Calculated properties

Au<sub>3</sub>Mg<sub>6</sub>Ba<sub>2</sub> (P-62m) | r²SCAN | average volume per atom: 27 Å³/atom
LiScSe<sub>2</sub> (R3m) | r²SCAN | ε(0): 14
ZrZnGa (F-43m) | PBEsol (remark: without LO-TO splitting) | ω<sub>max</sub>(Γ): 242 1/cm
Ta<sub>3</sub>MoP<sub>6</sub>O<sub>24</sub> (R3) | r2SCAN+U | Bader volume averaged over Ta sites: 8.9 Å³ | Bader volume averaged over Mo sites: 12.5 Å³ | Bader volume averaged over P sites: 2.8 Å³ | Bader volume averaged over O sites: 16.4 Å³
rhombohedral FeBO<sub>3</sub> (10-14) with a bcc Li (100) overlayer | r2SCAN+rVV10 with HSE06 band edges (remark: this method failed a lab check: a barrier's change between two metals on one substrate) | n-type Schottky barrier height: 0.97 eV | p-type Schottky barrier height: 2.76 eV
Na<sub>2</sub>GeSiS<sub>4</sub> (Pmn2<sub>1</sub>) | r²SCAN | closest Si–S contact distance: 2.11 angstrom | closest Ge–S contact distance: 2.30 angstrom | closest Na–S contact distance: 2.74 angstrom
IrGdCl<sub>6</sub> (C2) | r2SCAN+rVV10 | effective hole mass along a direction tilted 12° from the c axis: 1.6 m_0 | m<sub>h</sub> at 12° to the (100) plane normal: 2.5 m_0 | hole effective mass along the b axis: 14 m_0
Sn<sub>5</sub>Se<sub>7</sub> (C2/m) | r2SCAN+rVV10 | stiffness matrix element C<sub>11</sub>: 47.3 GPa | stiffness matrix element C<sub>12</sub>: 31.5 GPa | stiffness matrix element C<sub>13</sub>: 20.9 GPa | stiffness matrix element C<sub>22</sub>: 97.9 GPa | stiffness matrix element C<sub>23</sub>: 24.6 GPa | stiffness matrix element C<sub>33</sub>: 45.0 GPa
VHf<sub>2</sub>C<sub>2</sub>N (Imm2) | MS-PBEl | density of states N(E) averaged over approximately E<sub>F</sub> ± 0.2 eV: 0.390 states/eV per atom
WNa<sub>3</sub>KO<sub>5</sub> (C2/m) | r²SCAN | calculated direct band gap: 4.28 eV | calculated SOC-corrected band gap: 4.19 eV
SrPbTi2SnO8 (Cm) | HSE06 | calculated energy gap: 3.6 eV
Ti<sub>3</sub>Ce<sub>2</sub>Rb<sub>2</sub>O<sub>10</sub> (Cmce) | HSE06 | calculated energy gap: 2.0 eV
La6OsO12 (R-3) | r²SCAN (remark: the magnetic order is undecided) | maximum local moment m<sub>max</sub>: 0.90 Bohr magnetons | μ<sub>0M</sub>: 0.08 T | energy gain of the FM state over the most stable alternative spin configuration: 0.0 meV per magnetic atom
Ru<sub>7</sub>Mo (Fmm2) | PET-MAD-S 1.6 (machine-learned potential) | enthalpy of formation: 0.0 eV atom⁻¹
AlAuTi (F-43m) | r²SCAN | effective mass of electrons: 0.85 m_0
HoN (Fm-3m) | r²SCAN | Ho root mean square displacement (1D RMSD) at 298 K: 0.058 angstrom | N root mean square displacement (1D RMSD) at 298 K: 0.068 angstrom
Ti<sub>5</sub>P<sub>2</sub>Te<sub>4</sub> (R-3m) | r2SCAN+rVV10 | g(E<sub>F</sub>): 0.34 per eV per atom
CrB<sub>2</sub>F<sub>8</sub> (C2/m) | r2SCAN+U+rVV10 | enthalpy of formation: -2.9 eV atom⁻¹
HfCu<sub>2</sub>Rb<sub>2</sub>Te<sub>4</sub> (0 1 0) (C2/m), t<sub>film</sub> = 8.3 Å | HSE06 | calculated minimum direct band gap: 1.838 eV
W<sub>2</sub>Cr (C2/m), lattice parameters set to VW<sub>2</sub> values | r²SCAN | mean nearest-neighbor separation: 2.668 angstrom | mean bond length between the Cr site and its 8 nearest neighbours: 2.677 angstrom
BaPdAgAu (R3m) | r²SCAN | absorption cross section per unit volume of a small sphere in water from 400 to 700 nm: 24 μm²/μm³ | absorption cross section per unit volume of a small sphere in water from 700 to 1350 nm: 8.1 μm²/μm³
SnTl<sub>6</sub>Br<sub>8</sub> (R-3) | r2SCAN+rVV10 | Bader volume averaged over Tl sites: 31.5 Å³ | Bader volume averaged over Sn sites: 22.3 Å³ | Bader volume averaged over Br sites: 36.9 Å³
Fe<sub>2</sub>OF<sub>3</sub> (Pmn2<sub>1</sub>) | HSE06 | calculated energy gap: 1.6 eV
ZrSi<sub>3</sub>CGe<sub>3</sub> (Pmm2) | PBEsol | enthalpy of formation: 0.1 eV atom⁻¹